We ran r2SCAN with HSE06 band edges on Co on Zn's site in Cu2ZnSiSe2S2 (space group C2) (remark: further charges may be stable) and found that its no-phonon line energy for hole trapping by the defect in charge state -1 is 1.52 eV, its structural relaxation energy after a defect of charge -1 captures a hole is 0.18 eV, its mean phonon energy ħω for hole capture at q = -1 is 33 meV, its lower limit of the Huang-Rhys parameter for hole capture at q = -1 is 5.4, its classical NMP hole-capture barrier (initial charge state -1) is 2.55 eV and its peak emission energy Eem for hole capture at charge -1 (if radiative) is 1.34 eV.